Compound	Space group	Theory	Cell volume V (20 atoms) [Å³]
tetragonal ordered Sc0.8Al0.2N	I4/m	DFT-PBEsol	212.9